First-principles data

Bi2ZnFeO6 (bismuth zinc iron oxide) [R3, no. 146]; r²SCAN+U; m_e* in the ab plane: 3.8 m0; m_e* along c: 5.9 m0
GaTe/Bi2Te3 heterobilayer; r²SCAN+rVV10; E_b: 12.82 meV/Å^2; interlayer distance: 3.718 angstrom; interfacial dipole shift: -0.071 eV
In6S7 (indium sulfide) [P21/m, no. 11], bromine at the sulfur position, reduced coordinates (0.56, 0.25, 0.59), position 2e; r²SCAN with HSE06 band edges; (+/0) thermodynamic transition level above the valence band edge: 0.80 eV; (+/0) thermodynamic transition level below the conduction band edge: 0.01 eV
FeGeSe [P21/c, no. 14]; r²SCAN + spin-orbit coupling (remark: The undoped crystal's own electrons and holes change the coefficient by 10 μV/K or more up to 10²⁰ per cm³ at 600 K and up to 10²⁰ at 900 K, and the second set's often at heavier doping and lower temperature too. Those values, of which some even have their sign reversed, hang on the gap, and on giving electrons and holes the same relaxation time. r2SCAN usually makes a gap too narrow); intrinsic carrier concentration n_i at T = 300 K: 1.5e+16 cm^-3; intrinsic carrier concentration n_i at T = 600 K: 6.3e+18 cm^-3; intrinsic carrier concentration n_i at T = 900 K: 6.5e+19 cm^-3